## MnZnO2 (Cm)
rigid-ion Morse (force field) results
remark: doubtful: it relaxed to a cell whose proportions differ from the given one's by over 8%
volume of the unit cell: 101.6 Å³
number of atoms in the cell: 8
volume per atom: 12.70 Å³

## Ba6S5Te (C2/m)
r2SCAN results
volume of the unit cell: 837.5 Å³
number of formula units Z: 2

## InZr2N3 (C2/m)
PET-OMat-S (machine-learned potential) results
volume of the unit cell (Z = 2): 149.6 Å³

## LaMnH3 (P4/mmm)
r2SCAN results
volume of the unit cell: 55.35 Å³
number of atoms in the cell: 5
volume per atom: 11.07 Å³

## NaSbS2 (C2/c)
LDA results
volume of the unit cell: 348.8 Å³
number of atoms in the cell: 16

## Ca2GaSiC6 (P-6m2)
r2SCAN results
volume of the unit cell (10 atoms): 137.3 Å³

## orthorhombic PtSi (Pnma)
r2SCAN results
volume of the unit cell: 120.6 Å³
number of formula units Z: 4

## Sc9Ga3O2 (P-3m1)
r2SCAN results
volume of the unit cell (14 atoms): 248.9 Å³
volume per atom: 17.78 Å³

## silicon carbide (SiC) (P-6m2)
AM05 results
volume of the unit cell (Z = 1): 17.75 Å³

## delafossite copper aluminum oxide (R-3m)
RPBE results
volume of the unit cell (hexagonal axes): 126.1 Å³
number of formula units Z: 3

## Ni2Al5 (C2/c)
r2SCAN results
volume of the unit cell (28 atoms): 396.2 Å³

## hexagonal-diamond germanium (P63/mmc)
PET-OMAD-S (machine-learned potential) results
volume of the unit cell: 91.08 Å³
number of atoms in the cell: 4

## NiCu4Al5 (P4/mmm)
r2SCAN results
volume of the unit cell (10 atoms): 126.5 Å³
volume per atom: 12.65 Å³

## SiCN2 (Pmn21)
r²SCAN+D3(BJ) results
volume of the unit cell (Z = 2): 70.94 Å³
volume per atom: 8.868 Å³

## KCr2Cl5 (P4/mmm)
PBE results
volume of the unit cell (Z = 2): 528.2 Å³
volume per atom: 33.01 Å³

## titanium dioxide (TiO2) (Fd-3m)
LAK results
volume of the unit cell: 595.2 Å³
number of formula units Z: 8
volume per atom: 24.80 Å³

## vanadium pentoxide (V2O5) (P4/nmm)
r²SCAN+rVV10 results
volume of the unit cell (Z = 2): 175.4 Å³

## CoF2 (P42/mnm)
PET-OMat-S (machine-learned potential) results
volume of the unit cell: 72.68 Å³
number of atoms in the cell: 6

## SnGe (Amm2)
r2SCAN results
volume of the unit cell: 371.1 Å³
number of atoms in the cell: 16

## Ni2Pd6CuAu3Al6 (Cm)
r2SCAN results
volume of the unit cell: 513.0 Å³
number of formula units Z: 2

## BaZn2Si2 (Imm2)
PET-MAD-S 1.6 (machine-learned potential) results
volume of the unit cell: 203.9 Å³
number of atoms in the cell: 10

## Mg2Zr3S6 (C2/m)
r2SCAN results
volume of the unit cell: 421.7 Å³
number of formula units Z: 2

## barium yttrium tantalate (Ba2YTaO6) (Fm-3m)
MACE-MPA-0 (machine-learned potential) results
volume of the unit cell (Z = 4): 623.6 Å³
volume per atom: 15.59 Å³

## ScBN2 (P3m1)
PET-MAD-S 1.6 (machine-learned potential) results
volume of the unit cell: 41.37 Å³
number of formula units Z: 1

## ZnGa2SiN4 (Pmn21)
r2SCAN results
volume of the unit cell: 173.0 Å³
number of formula units Z: 2

## Hf2TaMn3 (P-3m1)
r2SCAN results
volume of the unit cell: 90.66 Å³
number of atoms in the cell: 6

## NiCu2Zn (P4/mmm)
PBEsol results
volume of the unit cell (4 atoms): 45.75 Å³
volume per atom: 11.44 Å³

## Ti3MoC3 (Cmcm)
PET-OMAD-S (machine-learned potential) results
volume of the unit cell: 308.0 Å³
number of formula units Z: 4

## In3P2Bi (I-4m2)
TM results
volume of the unit cell (Z = 2): 348.7 Å³
volume per atom: 29.06 Å³

## Heusler Co2FeIn (Fm-3m)
HSE06 results
volume of the unit cell: 229.1 Å³
number of atoms in the cell: 16

## AgPO3 (Fd-3m)
r2SCAN results
volume of the unit cell (Z = 16): 773.7 Å³
volume per atom: 9.671 Å³

## CrAsS (P213)
r2SCAN results
volume of the unit cell: 210.8 Å³
number of formula units Z: 4